Task: estimate the DFT (r2SCAN) result for CrNiSi (P-62m).
Answer: ρλ along the worst axis 63.7 ×10⁻¹⁶ Ω m²

Task: estimate the DFT (r2SCAN) result for Ca11Fe2N10 (Cm).
Answer: frequency of the highest phonon mode 833 1/cm, frequency of the uppermost LO branch as q → 0 825 1/cm, first moment of the normalized phonon density of states 309 1/cm, Debye temperature from the mean lattice vibrational frequency 593 K, largest phonon band gap 189 1/cm and E_ZPE 57.5 meV per atom

Q: What does DFT (r2SCAN) give for YScMg4 (F-43m)?
A: The L* (CIELAB colour) is 75, the CIELAB red-green coordinate a* is 1, the yellowness (b*) is -4 and the C*_ab is 4.

Task: estimate the r2SCAN+rVV10 result for NiBi4 (P4/nbm).
Answer: width of the hyperbolic frequency range 0.00 eV and ⟨ε_2^inter⟩ (800–2500 nm) 55

Q: What does DFT (r2SCAN) give for V3Mn8Al (P3m1)?
A: The orbital-resolved DOS at E_F for V 3d (eV⁻¹ per V atom) is 1.00, the orbital-resolved DOS at E_F for Mn 3d (eV⁻¹ per Mn atom) is 0.63 and the orbital-resolved DOS at E_F for Al 3p (eV⁻¹ per Al atom) is 0.14.

Q: What does DFT (r2SCAN) give for SrAg4Sn2 (P42/mnm)?
A: The interband part of Im ε(ω) at a photon energy of 0.5 eV is 52, the interband part of Im ε(ω) at a photon energy of 0.75 eV is 47, the interband part of Im ε(ω) at a photon energy of 1 eV is 33, the interband part of Im ε(ω) at a photon energy of 1.25 eV is 25, the interband part of Im ε(ω) at a photon energy of 1.5 eV is 20 and the interband part of Im ε(ω) at a photon energy of 2 eV is 18.

Q: What does DFT (r2SCAN) give for Er5Mg24 (I-43m)?
A: The average Bader volume of Er is 25.2 Å³ and the average Bader volume of Mg is 20.3 Å³.

Q: What does WC give for MgPdGa (I4mm) (remark: without LO-TO splitting)?
A: The highest-frequency Γ mode without LO–TO splitting is 296 1/cm.

Task: estimate the DFT (r2SCAN) result for La2Pt5Al3 (Ibam).
Answer: Fermi-level DOS including spin-orbit effects 0.54 per eV per atom and cohesive energy E_c including the spin-orbit interaction 5.55 eV per atom

Q: What does r2SCAN+U and HSE06 give for Ge2VO6 (C2/c)?
A: The ε_∞ is 3.76, the phonon contribution to the static permittivity is 11.2, the refraction index is 1.94, the birefringence δ is 0.089, the normal-incidence reflectance below the band gap is 0.102 and the electronic polarizability is 13.0 Å³ per formula unit.

Q: What does DFT (r2SCAN) give for AgAuZn (Imm2)?
A: The ρλ along the worst axis is 10.0 ×10⁻¹⁶ Ω m².

As measured, Y3Ni13B2 (phase not stated) has a saturation moment per atom of 0.0139 μB (5 K, in 5 T, weak ferromagnetism).
Q: What does DFT (r2SCAN) give for Y3Ni13B2 (P6/mmm)?
A: The magnetic moment per atom is 0.0 μ_B/atom.

Q: What does DFT (r2SCAN) give for Ac2GaAlO6 (Fm-3m)?
A: The E(VB) − E(VB−1) is 0.00 eV.

Task: estimate the r2SCAN+U+rVV10 result for C6H20CuNiO16 (P-1).
Answer: Ni quadrupolar coupling magnitude 8.85 MHz and highest nuclear quadrupole resonance frequency of nickel 4.58 MHz

Task: estimate the DFT (r2SCAN) result for ZnGa2O4 (Imma).
Answer: m_e*[100] 0.25 m₀, effective electron mass in the c direction 0.26 m₀ and effective electron mass in the b direction 0.27 m₀

Task: estimate the HSE12s result for CoTeO (P4/nmm).
Answer: electronic density of states near the Fermi level (within about 0.4 eV) 0.161 states/eV per atom, spin polarization near E_F 24.10 % and maximum spin magnetic moment on a single atom 2.689 Bohr magnetons

Q: What does DFT (r2SCAN) give for Ba4Zn3Si5 (P-6m2)?
A: The interband part of Im ε(ω) at a photon energy of 3 eV is 8.8 and the interband part of Im ε(ω) at a photon energy of 5 eV is 7.7.

Task: estimate the hybrid DFT (HSE06) result for carbon replacing silicon at the interface between TiSi(111) and Si(001) (1.12×10¹⁴ cm⁻²) (remark: another sort of site lies lower; an idealized interface; the same calculation in r2SCAN failed its lab check).
Answer: n-type SBH 0.51 eV and barrier height for hole injection from the contact 0.64 eV

When BiCuS2 (Pnma) is measured, the density is 6.38 g/cm³ (emplectite, 298 K) and the formation enthalpy is -138.2 kJ/mol (298 K, EMF).
Task: estimate the r2SCAN+rVV10 result for BiCuS2 (Pnma).
Answer: E above hull 0.0 meV per atom, atomisation energy per atom 3.58 eV per atom, density 6.48 g/cc and formation energy per atom including spin-orbit coupling -0.313 eV per atom

Q: What does r2SCAN+D3(BJ) give for BeCdGeS3O (P1)?
A: The CBM effective mass is 0.26 m₀.

Task: estimate the hybrid DFT (HSE06) result for TlScF4 (C2/c).
Answer: theoretical bandgap energy 5.5 eV

Task: estimate the r2SCAN+rVV10 result for Ag3RuBr6Cl2 (C2/m).
Answer: per-atom electron population of the occupied Cl(3p) states 5.5 and Cl 3p-band center vs. E_F (occupied states) -3.10 eV

Q: What does DFT (r2SCAN) give for MnAu6Ge (I4/mmm)?
A: The ε′(633 nm) is -8.8 and the ε_2 at 633 nm is 16.

Q: What does r2SCAN+rVV10 give for LiFeHfTiO6 (R3)?
A: The ΔE_f is -2.9 eV per atom.

Task: estimate the DFT (r2SCAN) result for NpIrSn (Amm2).
Answer: average net Bader charge per Np atom 1.42 e, average net Bader charge per Ir atom -1.57 e and average net Bader charge per Sn atom 0.15 e

Task: estimate the SOGGA11 result for LiSrHfNbO6 (F-43m) (remark: without LO-TO splitting).
Answer: highest-frequency Γ mode without LO–TO splitting 892 1/cm

Q: What does DFT (r2SCAN) give for PbVO2(SeO3)F (Pbca)?
A: The theoretical SOC-corrected minimum direct gap is 2.98 eV.

Q: What does r2SCAN+rVV10 give for TaMoN(001) (P4/nmm) on top of SrTe(100) (Fm-3m) (remark: this method failed a lab check: work of separation)?
A: The work of separation is 0.646 J/m2.

Task: estimate the r2SCAN+rVV10 result for Co(C10H8N2)(C2O4) (C2).
Answer: second-order elastic constant C44 1.5 GPa, second-order elastic constant C55 39.3 GPa, second-order elastic constant C66 1.4 GPa, second-order elastic constant C15 29.2 GPa, second-order elastic constant C25 7.9 GPa and second-order elastic constant C35 26.8 GPa

Task: estimate the DFT (r2SCAN) result for SnSb12O20 (I23).
Answer: theoretical bandgap energy 2.5 eV

Task: estimate the the study of a defect (r2SCAN, against HSE06's band edges) result for substitutional As on the Si site in GeSiS4 (I-4).
Answer: defect formation energy at mid-gap under the most favorable growth conditions 0.98 eV

Q: What does SevenNet-0 (machine-learned potential) give for CaCoAgSi2 (I-4m2) (on the lattice of CaCoCuSi2)?
A: The G_H is 40.14 GPa, the aggregate Young's modulus Y (VRH) is 111.8 GPa, the elastic modulus C11 is 200.7 GPa, the elastic modulus C12 is 150.0 GPa, the elastic modulus C13 is 154.4 GPa and the elastic modulus C33 is 258.7 GPa.